Simulation summary

ytterbium zinc phosphide YbZn2P2 (P-3m1) by Boltzmann equation in r²SCAN (remark: without scattering by electrons) => anisotropy factor κ_lat(max)/κ_lat(min) at room temperature from the BTE with the r2SCAN meta-GGA 1.31, lowest directional κ_L at room temperature (r2SCAN, phonon BTE) 5.20 W/(m·K), r2SCAN direction-averaged lattice thermal conductivity κ_L at room temperature 6.29 W/(m·K)
calcium iron rhenium oxide Ca3Fe2Re2O12 (P1) by Boltzmann equation in r²SCAN (remark: without scattering by electrons or spins) => anisotropy factor κ_lat(max)/κ_lat(min) at room temperature from the BTE with the r2SCAN meta-GGA 1.13, lowest directional κ_L at room temperature (r2SCAN, phonon BTE) 2.96 W/(m·K), r2SCAN direction-averaged lattice thermal conductivity κ_L at room temperature 3.16 W/(m·K)
copper mercury gallium telluride CuHg2GaTe4 (I-42m) by Boltzmann equation in r²SCAN+rVV10 (remark: without scattering by electrons) => anisotropy factor κ_lat(max)/κ_lat(min) at room temperature from the BTE with the r2SCAN meta-GGA 1.66, lowest directional κ_L at room temperature (r2SCAN, phonon BTE) 0.94 W/(m·K), BTE-calculated mean phonon thermal conductivity κ_ph at room temperature using the r²SCAN functional 1.35 W/(m·K)